{"formula": "CaY4Zn5", "sg": "P4/mmm", "xc": "r2SCAN", "Ca 3d PDOS at EF (states/eV/Ca atom)": 0.54, "Y 4d PDOS at EF (states/eV/Y atom)": 1.34, "Zn 3d PDOS at EF (states/eV/Zn atom)": 0.018}
{"formula": "rhombohedral Tl₂AgMoCl₆", "sg": "R-3m", "xc": "r2SCAN+U+rVV10", "occupied Mo 4d band center relative to the valence band maximum [eV]": -2.76, "chlorine 3p occupation number per atom": 5.5, "occupied Cl 3p band center relative to the valence band maximum [eV]": -2.58}
{"formula": "Fd-3m LaRu2(110) on R3c BiFeO3(11-20)", "xc": "r2SCAN+rVV10 with HSE06 band edges", "remark": "this method failed a lab check: a barrier's change between two metals on one substrate", "n-type SBH [eV]": 0.92, "p-type SBH [eV]": 2.46}
{"formula": "SrCaAl4O8", "sg": "P21", "xc": "r2SCAN", "calculated Eg [eV]": 5.0}
{"formula": "tetragonal Y₄CS₃", "sg": "I4/mmm", "xc": "r2SCAN", "electron-phonon resistivity at 300 K [μΩ-cm]": 27}
{"formula": "rhombohedral Sn₂InN", "sg": "R3m", "xc": "RPA@r2SCAN", "formation energy [eV atom⁻¹]": 0.3}
{"formula": "InBSb2", "sg": "Pmm2", "xc": "HSE06", "wavenumber of the lowest-lying optical phonon at the Brillouin zone centre (negative if imaginary) [cm-1]": -186.0}
{"formula": "GaAl3N2P2", "sg": "P3m1", "xc": "WC", "bulk modulus [GPa]": 117}
{"formula": "orthorhombic AcCu₂GaS₄", "sg": "I222", "xc": "r2SCAN shifted to the HSE06 gap", "calculated absorption edge offset above Eg [eV]": 0.89, "optical absorption edge at 10 μm⁻¹ (direct transitions only) [eV]": 3.02, "linear absorption coefficient (direct transitions, 589 nm) [per μm]": 0.54, "limiting efficiency of a 0.5-micrometre-thick solar cell based on the direct absorption spectrum [%]": 14.7}
{"formula": "melt-quenched amorphous Hf-Sc-O-N (cation ratio Hf:Sc = 82:18, N/(N+O) = 0.24)", "xc": "r2SCAN+rVV10", "remark": "a learned potential made the glass", "density [g/cm^3]": 8.86}
{"formula": "triclinic CaNiAu₅As₃", "sg": "P1", "xc": "r2SCAN", "mean atomic volume [Å^3/atom]": 19}
{"formula": "hexagonal Tc(10-10)/cubic ZnTe(110)", "xc": "r2SCAN+rVV10 with HSE06 band edges", "remark": "this method failed a lab check: a barrier's change between two metals on one substrate", "n-type SBH [eV]": 0.87, "p-type SBH [eV]": 1.16}
{"formula": "monoclinic Pd₇Se₂(001) on a W(110) [Im-3m] substrate", "xc": "r2SCAN+rVV10", "W_sep [J/m^2]": 3.82, "closest atomic contact across the interface [Å]": 2.55, "V_CPD [eV]": -0.0206}
{"formula": "tetragonal HfZrGe₂O₈", "sg": "I-4m2", "xc": "r2SCAN shifted to the HSE06 gap", "n(0)": 1.94, "electronic contribution to the dielectric constant": 3.75, "n(589 nm)": 1.97, "long-wavelength Δn": 0.083, "birefringence value (Δn) at λ = 589 nm": 0.086, "Abbe value": 48}
{"formula": "monoclinic SrNiSb", "sg": "C2/m", "xc": "r2SCAN+rVV10", "elastic modulus c44 [GPa]": 19.9, "elastic modulus c55 [GPa]": 24.4, "elastic modulus c66 [GPa]": 21.0, "elastic modulus c15 [GPa]": -3.9, "elastic modulus c25 [GPa]": 9.5, "elastic modulus c35 [GPa]": 1.5}
{"formula": "orthorhombic WRh₂", "sg": "Immm", "xc": "HISS", "bulk modulus [GPa]": 332}